According to r²SCAN+rVV10, monoclinic Rb2TcI2Br4 in C2/m has an energy above hull of 9 meV/atom, a cohesive energy of 3.08 eV/atom, a density of 4.52 g/cm³ and a formation energy with spin-orbit coupling of -1.172 eV/atom.
At the DFT (r2SCAN) level, tetragonal InP3N6 in I-42d shows an energy of formation of -0.46 eV/atom.
At the DFT (r2SCAN) level, δ-WN shows a width of hyperbolic range of 0.00 eV and a mean interband ε2 from 800 to 2500 nm of 31.
At the DFT (r2SCAN) level, orthorhombic Sc2RhCuIn4 in Amm2 shows a field gradient Vzz (Rh) of 4.18 ×10²¹ V/m², a field gradient's asymmetry (Rh) of 0.17, a field gradient Vzz (Cu) of 2.45 ×10²¹ V/m², a field gradient's asymmetry (Cu) of 0.37, a quadrupole coupling size (Cu) of 13.1 MHz and a highest NQR line (Cu) of 6.67 MHz.
At the PBE+D3 level, euclase (BeAlSiO4(OH)) shows an energy of formation of -2.60 eV/atom. In experiments on it, the formation enthalpy is -2533 kJ/mol (euclase, 298 K).
According to r²SCAN+rVV10, P-4m2 InGaP2(112) [zincblende (110)] on F-43m BeTe(110) has a work of separation of 1.52 J/m², a shortest distance across of 2.13 Å and an interface dipole of 0.02 eV.
At the Boltzmann equation in r²SCAN+rVV10 level, rhombohedral LaCo4Sn3Sb9 in R3 (temperature: 300) shows a mean lattice thermal conductivity at 300 K by the Boltzmann equation in r2SCAN of 4.00 W/(m K), a lattice thermal conductivity in its worst direction at 300 K by the Boltzmann equation in r2SCAN of 3.94 W/(m K), a ratio of the best direction's lattice thermal conductivity to the worst's at 300 K by the Boltzmann equation in r2SCAN of 1.05, a mean width of the phonons, as a share of their frequency, at 300 K by the Boltzmann equation in r2SCAN of 0.73 % and a share of the lattice thermal conductivity that is tunnelling between modes at 300 K by the Boltzmann equation in r2SCAN of 4.35 %.
At the DFT (PBEsol) level, Na2MnTeO6 in R3 (spins alternating (10-11) planes) shows a largest spin moment on one atom of 2.651 μB and an energy relative to the ferromagnetic start of -7.08 meV per Mn atom.
At the DFT (r2SCAN) level, tetragonal Mg4NiGa in I4/mcm shows a states at the Fermi level of 0.37 per eV per atom.
At the r²SCAN+rVV10 with HSE06 band edges level, interstitial Sc in YScSe3 in C2/m (in the growth that favours it most) (remark: further charges may be stable) shows a formation energy with Fermi level in mid gap of -1.38 eV.
According to hybrid DFT (HSE06), the ZnSnP2(101) [I-42d]/CuInS2(101) [I-42d] interface, lattice match 2 (remark: this method missed its lab check) has a conduction offset (film less substrate) of 0.79 eV.
At the DFT (r2SCAN) level, monoclinic Bi2TeO6 in P21/c shows a highest mode slope of -0.8 cm-1/GPa, a highest mode Gruneisen parameter of -0.03, a least Gruneisen parameter of modes from 50 cm-1 of -0.7 and a bulk modulus of 28 GPa.
At the hybrid DFT (HSE06) level, half-Heusler HfPtPb shows a calculated band gap of 1.01 eV.
According to SevenNet-l3i5+D3(BJ) (machine-learned potential), SbPO2F6 in P-1 has a bulk modulus of 12 GPa.
At the DFT (r2SCAN) level, trigonal Ir2Cu in P-3m1 shows a mean interband ε2 from 800 to 2500 nm of 68.
At the DFT (r2SCAN) level, trigonal MgThUO6 in P-31c shows a hole mass (in the ab plane) of 2.5 m_e and a hole mass (along c) of 0.99 m_e.
At the r²SCAN+U level, tetragonal Ba3VO5 in I4/mcm shows an electrons per atom (filled shells, Ba 5p) of 5.8, a band centre from the valence band top (filled shells, Ba 5p) of -13.12 eV, an electrons per atom (filled shells, V 3d) of 3.1, a band centre from the valence band top (filled shells, V 3d) of -4.41 eV, an electrons per atom (filled shells, O 2p) of 5.1 and a band centre from the valence band top (filled shells, O 2p) of -4.06 eV.
At the DFT (r2SCAN) level, hexagonal Ca3RhN3 in P63/m shows a unscreened plasma energy of free electrons of 1.20 eV, a least unscreened plasma energy over polarisations of 0.84 eV, a lowest plasmon of 0.76 eV, a width of clear window above plasmon of 0.15 eV, a sunlight absorbed by an opaque piece of 73 % and a daylight through a 10 nm film of 61 %.
According to r²SCAN+rVV10 shifted to the HSE06 gap, monoclinic CsEu2I5 in P21/c has an onset of direct absorption at 1 per μm of 3.75 eV, a calculated onset above band gap of 0.20 eV, an onset of direct absorption at 10 per μm of 6.64 eV, a direct absorption at 589 nm of 0.00 per μm and an efficiency of an ideal solar cell 0.5 μm thick by direct absorption of 0.5 %.
At the DFT (r2SCAN) level, AlF3 in Cmmm shows a density of 2.53 g/cm³, an energy above competing phases of 32 meV/atom and a cohesive energy of 5.40 eV/atom. Measurements on AlF3 (R-3c) find a cohesive energy of 2067.5 kJ/mol (298 K, enthalpy of atomisation at 298.15 K). Measurements on AlF3 (trigonal, R-3c) find a density of 3.1 g/cm³.
At the r²SCAN+rVV10 with HSE06 band edges level, the LiF(100) [Fm-3m]/Si3N4(10-10) [P63/m] interface shows a valence offset (film less substrate) of -4.95 eV and a conduction offset (film less substrate) of 1.11 eV.
According to DFT (r2SCAN), trigonal PtAlNi in P3m1 has a density of 11.66 g/cm³, a mean distance to the nearest neighbour of 2.487 Å, a lattice constant a of 2.761 Å, a lattice constant c of 12.11 Å and a mean distance from the Al site to its 12 nearest neighbours of 2.617 Å.
According to DFT (r2SCAN), Na6IF12 in R-3 has a plasma frequency of 0.19 eV, a rms Fermi velocity of 0.45 ×10⁵ m/s, a resistivity times mean free path of 792 ×10⁻¹⁶ Ω m², a lowest plasma frequency of 0.18 eV, a highest plasma frequency of 0.23 eV and a resistivity times mean free path along best axis of 608 ×10⁻¹⁶ Ω m².
At the r²SCAN+rVV10 level, the 121Sb nuclear gamma resonance (NGR) spectrum of triclinic C12H10I3N2Sb in P-1 shows an isomer shift against InSb (Sb) of -8.52 mm/s, a quadrupole coupling (Sb) of -8.01 mm/s, a field gradient Vzz (Sb) of 18.3 ×10²¹ V/m² and a field gradient's asymmetry (Sb) of 0.36.